Calculated properties

CuGeAsTe (I212121) by r2SCAN+rVV10 → volume per atom 24.0 Å³ per atom
ordered CuIn0.5Al0.5S2 (I-4), Co_Cu, crystallographic site 2a located at 0, 0, 0 by r2SCAN with HSE06 band edges (remark: further charges may be stable) → donor level (+1/0) above E_v 1.26 eV, donor level (+1/0) below E_c 0.80 eV
VFe2Co (P4/mmm) by r2SCAN → magnetization 1.24 T, spin polarisation P(E_F) -24 %
Ag2SnSeS2 (Cmc21) by r2SCAN+rVV10 → rate of change of the band gap with pressure 12.7 meV/GPa, theoretical volume deformation potential of the band gap a_V -0.67 eV, theoretical slope of the minimum direct gap vs. ln(V/V_0) -0.67 eV, bulk modulus B 53.1 GPa
Pr2SiO4(CN2) (P-1) by r2SCANh → crystallographic density D_x 5.06 g/cc, energy relative to competing phases -28 meV atom⁻¹
trigonal thallium molybdate by r2SCAN → crystallographic density D_x 6.83 g/cc, energy relative to competing phases 9 meV atom⁻¹, E_coh 4.69 eV atom⁻¹
CaAlGeF (P4/nmm), at T = 600 K by r2SCAN → phonon thermal conductivity in the a direction inside one 100 nm grain 2.9 W m-1 K-1, intragrain lattice thermal conductivity along b for a grain size of 100 nm 2.9 W m-1 K-1, lattice thermal conductivity along the c axis within a single 100 nm grain 0.99 W m-1 K-1
TiTa6W2 (C2/m) by r2SCAN → density of states at the Fermi level 0.98 per eV per atom
ThMgIr2H6 (R-3m) by r2SCAN → average Bader volume per Th atom 19.2 Å³, average Bader volume per Mg atom 4.9 Å³, average Bader volume per Ir atom 20.8 Å³, average Bader volume per H atom 5.0 Å³
(110)-oriented Ti5CrRh4 surface (P4/mmm), slab thickness = 8.4 Å by PBEsol → DOS within ~0.2 eV of E_F 1.031 states/eV per atom, spin polarisation of the electronic states near the Fermi level -9.58 %, maximum spin magnetic moment on a single atom 2.023 μ_B
In2SeS2 (I41md), electron transport by HSE06 + SOC → Seebeck coefficient S at T = 900 K and doping concentration 1e+18 cm⁻³ -475 μV/K, Seebeck coefficient S at T = 900 K and doping concentration 1e+19 cm⁻³ -281 μV/K, Seebeck coefficient S at T = 900 K and doping concentration 1e+20 cm⁻³ -114 μV/K
HfMn10Si2 (Cmcm) by r2SCAN → plasma energy ħω_p 1.67 eV, square root of the mean-square Fermi velocity 1.62 ×10⁵ m/s, ρλ 31.6 ×10⁻¹⁶ Ω m², minimum plasma frequency 1.31 eV, largest principal plasma frequency 1.91 eV, ρλ product along the best axis 25.1 ×10⁻¹⁶ Ω m²